DFT results

AlTaZr [No. 74] was studied in DFT (r2SCAN), where its unit-cell volume (12 atoms) equals 230.2 Å³.
CuPt-type Ga₂AsSb was studied in DFT (PBE), where its cell volume V (hexagonal axes) equals 322.6 Å³, its number of formula units Z equals 3 and its volume per atom equals 26.88 Å³.